Simulation summary

Compound & Space group & Method & Result \\
\hline
Ge$_{2}$O$_{6}$Zr & #162 & G0W0 with the Bethe-Salpeter equation (from r2SCAN) & energy of the lowest-lying direct excitonic state at the G₀W₀+BSE level 5.38 eV; computed binding energy of the exciton associated with the optical gap 0.73 eV \\
C12H30IN6NaO6 & R-3 & r2SCAN+rVV10 & energy separation ΔE to the next valence band 0.01 eV \\
TaVRhIr & I-4m2 & r2SCAN & wavelength of the dip in R(λ) 610 nm; reflectivity at the dip 55 % \\
CeOS$_{2}$Sb & #11 & r2SCAN+rVV10 & principal EFG component V$_{zz}$ at the Sb site -23.1 ×10²¹ V/m²; η$_{Q}$(Sb) 0.37; Sb quadrupolar coupling magnitude 303 MHz; highest-frequency Sb NQR line 88.7 MHz; principal EFG component V$_{zz}$ at the O site 0.55 ×10²¹ V/m²; η$_{Q}$(O) 0.57 \\